Simulation summary

Ge3MoN3 (C2/c) by DFT (r2SCAN) → magnetic moment 0.00 μB/formula unit
AlB2-type TbB2 by DFT (r2SCAN) (remark: other calculations of this phase find no net moment) → magnetic moment 6.51 μB/formula unit
IrCo2Ni2Al5 (P4mm) by hybrid DFT (HSE06) (remark: another spin order may be lower) → magnetic moment 2.30 μB/formula unit
Co5NiGe3Si3 (Imm2) by DFT (r2SCAN) (remark: another spin order may be lower) → magnetic moment 3.67 μB/formula unit
Eu2SeF2 (I4/mmm) by DFT (r2SCAN) (remark: the magnetic order is undecided) → magnetic moment 14.0 μB/formula unit
NbMoCo6 (P4/mmm) by PBEsol+SOC (remark: another spin order may be lower) → magnetic moment 3.64 μB/formula unit
Na2V6O13 (C2/m) by PBE+U (remark: another spin order may be lower) → magnetic moment 6.01 μB/formula unit
CoPdZrO6 (P312) by r2SCAN+U → magnetic moment 0.00 μB/formula unit
Ac2ThO4Br2 (P-3m1) by r2SCAN+rVV10 → magnetic moment 0.00 μB/formula unit
La2AlBr3 (P-3m1) by DFT (r2SCAN) (remark: the magnetic order is undecided) → magnetic moment 0.7 μB/formula unit
DyCoAl4Si2 (P4/mmm) by DFT (r2SCAN) (remark: 4f moments left out) → magnetic moment 0.00 μB/formula unit
Ca6CBi2 (P-3m1) by DFT (r2SCAN) → magnetic moment 0.00 μB/formula unit
TlPrAg2Te3 (R3m) by r2SCAN+rVV10 (remark: 4f moments left out) → magnetic moment 0.00 μB/formula unit
V2MnIr2Ru (I4mm) by AM05 (remark: another spin order may be lower) → magnetic moment 3.81 μB/formula unit
CuCd2GaTe4 (I-42m) by DFT (r2SCAN) → magnetic moment 0.00 μB/formula unit
Co2Cu (P-3m1) by DFT (PBEsol) (remark: other calculations of this phase find no net moment) → magnetic moment 3.17 μB/formula unit